Simulation summary

According to PET-OMAD-S (machine-learned potential), orthorhombic silica (SiO2) (Pna2_1) has a shear modulus (Hill average) of 31.62 GPa, a Young's modulus (Hill average) of 57.74 GPa, a Poisson's ratio (Hill average) of -0.087, a longitudinal speed of sound in a polycrystal of 5.170 km/s, a transverse speed of sound in a polycrystal of 3.799 km/s and an elastic Debye temperature of 492.3 K. When SiO2 (amorphous) is measured, the Poisson's ratio is 0.17 and the transverse speed of sound is 3.77 km/s. When SiO2 (amorphous, fused silica) is measured, the shear modulus is 32 GPa. When SiO2 (amorphous, vitreous silica) is measured, the Young's modulus is 75 GPa. When SiO2 (quartz) is measured, the Debye temperature is 567 K (298 K, from elastic constants, from room-temperature elastic data). When SiO2 (quartz, P3121) is measured, the longitudinal speed of sound is 5970 m/s, or 5.97 km/s (mean over crystal orientations).